Simulation summary

cubic CeO₂, under biaxial strain of +1.5% in the (111) plane / optPBE-vdW / lowest q = 0 optical phonon frequency ν_opt (minus sign if imaginary) 246.2 1/cm
intermetallic BaIrNiCu [R3m] / PBEsol / lowest q = 0 optical phonon frequency ν_opt (minus sign if imaginary) 49.51 1/cm / ab-plane electron-phonon resistivity at 300 K 17.31 μΩ-cm / phonon-limited resistivity along the c axis at 300 K 65.91 μΩ-cm / electron-phonon coupling constant λ 0.238 / electron mean free path at 300 K 14.89 nm
intermetallic MnPt₂Ga [Fm3̄m] / PET-OMat-S (machine-learned potential) / lowest q = 0 optical phonon frequency ν_opt (minus sign if imaginary) 68.92 1/cm
potassium magnesium antimonide (KMg₄Sb₃) [R3̄m] / PET-MAD-S 1.6 (machine-learned potential) / lowest q = 0 optical phonon frequency ν_opt (minus sign if imaginary) 53.51 1/cm
ordered Mg₀.₂₅Hg₀.₇₅S [P3m1] / LDA / lowest q = 0 optical phonon frequency ν_opt (minus sign if imaginary) 22.50 1/cm
barium lanthanum niobium oxide (Ba₂LaNbO₆) [C2/m], uniaxial [010] strain of -1% / PBEsol / lowest q = 0 optical phonon frequency ν_opt (minus sign if imaginary) 70.54 1/cm / mean high-frequency relative permittivity 4.945 / zero-frequency electronic refractive index (directional average) 2.224
ordered Al₀.₈Ga₀.₂N [Immm], under biaxial strain of -2.4% in the (001) plane / PBEsol / lowest q = 0 optical phonon frequency ν_opt (minus sign if imaginary) 174.0 1/cm / mean high-frequency relative permittivity 5.495 / zero-frequency electronic refractive index (directional average) 2.344
intermetallic Ru₃Co₂NiAl₂ [P4/mmm] / PET-OMat-S (machine-learned potential) / lowest q = 0 optical phonon frequency ν_opt (minus sign if imaginary) 90.68 1/cm
intermetallic BaAuZn₂Sn [I4mm] / r2SCAN / lowest q = 0 optical phonon frequency ν_opt (minus sign if imaginary) 48.85 1/cm
beryllium selenide (BeSe) [P4/nmm], uniaxial [100] strain of +1% / GFN1-xTB (tight binding) / lowest q = 0 optical phonon frequency ν_opt (minus sign if imaginary) 102.9 1/cm
intermetallic PdAl₂ [Fm3̄m], +4.5% shear deformation between [110] and [001] / r2SCAN / lowest q = 0 optical phonon frequency ν_opt (minus sign if imaginary) 233.8 1/cm
MgCd₅S₄Te₂ [P1] / HSE06 / lowest q = 0 optical phonon frequency ν_opt (minus sign if imaginary) 39.45 1/cm